Compound  Space group  Case  Theory  Net spin moment (charge +1) [μB]  Net spin moment (charge 0) [μB]  Net spin moment (charge -1) [μB]
HfZrO4  Pc  Al on Hf's site next to Ta on Hf's site, an ordered alloy  DFT-HSE06  1  0  1